Formula; Symmetry; Case; Method; Remark; Result
Ba₂AcBiO₆; I4/m, No. 87; -; DFT-r2SCAN; -; average volume per atom 18 Å^3/atom
rock-salt NaBr; -; -; DFT-r2SCAN; -; orientationally averaged effective hole mass (harmonic average) 1.014 m_0
Cs2NiTcO6; P-1; -; r2SCAN+U; -; computed direct band gap 1.16 eV
NaAg₂SbO₄; P2/c, No. 13; -; DFT-HSE06; -; computed band gap 2.0 eV
Li₄Ni₃GaGe₂; R3m, No. 160; -; DFT-r2SCAN; -; "ρ 5.65 g/cm3; formation energy ΔE_cp relative to the most competing phases 32 meV per atom; cohesive energy of the solid 3.44 eV atom⁻¹; DOS at the Fermi level 0.32 per eV per atom"
Na₅Co₂Al₃O₁₀; C2/m, No. 12; -; r2SCAN+rVV10; -; ΔE_f -2.4 eV atom⁻¹
NaLi₂P; Fm3̄m, No. 225; -; DFT (LDA); -; bulk modulus K 44 GPa
Fe₃RuRh₂; P3̄m1, No. 164; -; DFT-r2SCAN; -; "ρ 9.76 g/cm3; formation energy ΔE_cp relative to the most competing phases 24 meV per atom; cohesive energy of the solid 5.35 eV atom⁻¹; DOS at the Fermi level 0.23 per eV per atom"
LaCu2In; Fm-3m; (110) surface, 4.8 Å film; PBE+D4; -; DOS near E_F (about ±0.2 eV) 0.674 states/eV per atom
ThAsSe; P4/nmm, No. 129; -; DFT-r2SCAN; -; magnetic moment 0.0 μB/atom
PrOs₂B₂; Fddd, No. 70; -; PET-OMat; -; MLIP-predicted thermal pressure coefficient αK_T at 300 K 1.68 MPa/K
rock-salt VC; Fm3̄m, No. 225; -; DFT-PBEsol; -; bulk modulus K 331 GPa
SrTi₂Sb₂O; P4/mmm, No. 123; -; PBEsol+DMFT at 600 K with a fixed double counting; -; proportion of states on the magnetic ions at the poorer edge of the DMFT band gap, defined as 0 if the gap is absent or set by a broad band 0.0 %
Cs2S2O3·H2O; C2/m; -; r2SCAN+rVV10; -; "ρ 3.72 g/cm3; formation energy ΔE_cp relative to the most competing phases 25 meV per atom; cohesive energy of the solid 3.92 eV atom⁻¹"
KTaSe₃; Pm3̄m, No. 221; -; DFT-r2SCAN; -; DOS near E_F (about ±0.2 eV) 0.384 states/eV per atom
AuAg2Pb2; Cmce; -; DFT-PBEsol; -; average volume per atom 22 Å^3/atom
BaSrTeF₂; P4/nmm, No. 129; -; r2SCAN+rVV10; -; ΔE_f -3.4 eV atom⁻¹
CaSi2; I4/mmm; -; MACE-MPA-0 (machine-learned potential); doubtful: the cell is unstable against strain in DFT; "C11 51.13 GPa; C12 34.14 GPa; C13 -3.39 GPa; C33 145.8 GPa; C44 -17.28 GPa"
WC-type MoP(303̄1) surface; -; -; DFT-r2SCAN; -; surface energy σ 2.3 J m⁻²
TiSSe; -; ultrathin sheet, double layer, interlayer rotation 180°, Se–Se eclipsed across the interface; DFT (LDA); -; DOS near E_F (about ±0.2 eV) 0.272 states/eV per atom
Rb₃Ba₂BiI₄; P2/m, No. 10; -; DFT-r2SCAN; -; magnetic moment 0.0 μB/atom
B2 WMo; Pm3̄m, No. 221; -; DFT-PBEsol; without LO-TO splitting; highest-frequency Γ mode without LO–TO splitting 188 cm^-1
NiPd; P-3m1; 4 + 4 superlattice; PET-OMat-S (machine-learned potential); -; average volume per atom 13 Å^3/atom
SbIF₂; Amm2, No. 38; -; rev-vdW-DF2; -; magnetic moment 0.0 μB/atom
KVTe2; P-3m1; -; r2SCAN+rVV10; the magnetic order is undecided; "max. atomic moment 2.23 Bohr magnetons; μ_0M_s 0.20 T; absolute spin polarisation at the Fermi level 92 %; ferromagnetic stabilization energy relative to the lowest competing magnetic order 2 meV per magnetic atom"
SrCaTl₁₄; P6̄m2, No. 187; -; DFT-r2SCAN; -; magnetic moment 0.0 μB/atom
Ca₂Mn₃Fe; C2, No. 5; -; DFT-r2SCAN; -; "max. atomic moment 4.09 Bohr magnetons; μ_0M_s 0.00 T; absolute spin polarisation at the Fermi level 0.0 %; ferromagnetic stabilization energy relative to the lowest competing magnetic order -162 meV per magnetic atom"
ScInN₂; P4/mmm, No. 123; sheared by +5.4% between the [001] and [110] axes; GW (G0W0 from PBE); -; computed smallest valence-to-conduction band gap at the same k-point 0.980 eV
ScCl3; R-3; -; r2SCAN+rVV10 with independent particles and HSE06's gap, at 589 nm; -; "birefringence Δn at 589 nm for a photon energy below the direct gap 0.042; refractive index at 589 nm (for photon energies below the direct gap) 1.88"
ThTa4C5; R-3m; no spin; DFT-r2SCAN; -; "ρ 13.75 g/cm3; cohesive energy of the solid 8.18 eV atom⁻¹; DOS at the Fermi level 0.304 per eV per atom"
CrVI₄; Imma, No. 74; -; r2SCAN+rVV10; -; "max. atomic moment 3.76 Bohr magnetons; μ_0M_s 0.42 T; ferromagnetic stabilization energy relative to the lowest competing magnetic order 4 meV per magnetic atom"
SrCo2GeSi; I4mm; -; phonons alone in PBEsol, at 300 K; -; electron mean free path at 300 K 11.6 nm